DFT results

Crystal, Symmetry, Method, Result
MoVCrO₇, "P1̄, triclinic", r2SCAN+U, average on-site IFC (Cr) 336 N/m; average on-site IFC (V) 767 N/m; average on-site IFC (Mo) 949 N/m; average on-site IFC (O) 274 N/m
Nd3FeGaS7, P63, DFT-r2SCAN, average on-site IFC (Nd) 118 N/m; average on-site IFC (Fe) 65 N/m; average on-site IFC (Ga) 194 N/m; average on-site IFC (S) 116 N/m
Mn₃Cu₂O₈, "C2/m, monoclinic", r2SCAN+U, average on-site IFC (Cu) 166 N/m; average on-site IFC (Mn) 459 N/m; average on-site IFC (O) 236 N/m
V₂O₅, "Pnma, orthorhombic", r2SCAN+rVV10, average on-site IFC (V) 636 N/m; average on-site IFC (O) 274 N/m
LaCs₃I₆, "P4₂/m, tetragonal", r2SCAN+rVV10, average on-site IFC (Cs) 20 N/m; average on-site IFC (La) 111 N/m; average on-site IFC (I) 36 N/m
ZrNBr, R-3m, r2SCAN+rVV10, average on-site IFC (Zr) 302 N/m; average on-site IFC (N) 253 N/m; average on-site IFC (Br) 83 N/m
HfMgBi₂O₆, "P2₁/c, monoclinic", DFT-r2SCAN, average on-site IFC (Bi) 179 N/m; average on-site IFC (Mg) 135 N/m; average on-site IFC (Hf) 333 N/m; average on-site IFC (O) 149 N/m
PtCu₂Y₂SrBa₂O₁₀, "C2/m, monoclinic", DFT-r2SCAN, average on-site IFC (Ba) 99 N/m; average on-site IFC (Sr) 104 N/m; average on-site IFC (Y) 238 N/m; average on-site IFC (Cu) 214 N/m; average on-site IFC (Pt) 700 N/m; average on-site IFC (O) 166 N/m
SnSr₂O₄, "P4₂/ncm, tetragonal", DFT-r2SCAN, average on-site IFC (Sr) 114 N/m; average on-site IFC (Sn) 461 N/m; average on-site IFC (O) 166 N/m
Hf₅Si₄, "P4₁2₁2, tetragonal", DFT-r2SCAN, average on-site IFC (Hf) 202 N/m; average on-site IFC (Si) 179 N/m
Pd₂SrSi₂, "I4/mmm, tetragonal", DFT-r2SCAN, average on-site IFC (Sr) 92 N/m; average on-site IFC (Pd) 91 N/m; average on-site IFC (Si) 113 N/m
γ-Ni₂SiO₄, -, r2SCAN+U, average on-site IFC (Ni) 223 N/m; average on-site IFC (Si) 632 N/m; average on-site IFC (O) 283 N/m